Computed values

formula, space group, method, direct absorption onset at α = 1 μm⁻¹ [eV], calculated absorption onset relative to the band gap [eV], direct absorption onset at α = 10 μm⁻¹ [eV], 589 nm absorption coefficient due to k-conserving transitions [per μm], maximum theoretical PV efficiency for a 0.5-micrometer-thick absorber (direct absorption only) [%]
C10H10Cl2Cr2N2O6, P21/c, r2SCAN+rVV10 shifted to the HSE06 gap, 3.94, 0.05, 4.28, 0.00, 0.0
PbGdF5, C2/c, r2SCAN shifted to the HSE06 gap, 6.72, 0.19, 6.93, 0.00, 0.0
CsKB2Br8, P-3, r2SCAN+rVV10 shifted to the HSE06 gap, 6.21, 0.15, 6.34, 0.00, 0.0
Ba2MgBr6, P21/c, r2SCAN+rVV10 shifted to the HSE06 gap, 5.81, 0.10, 6.24, 0.00, 0.0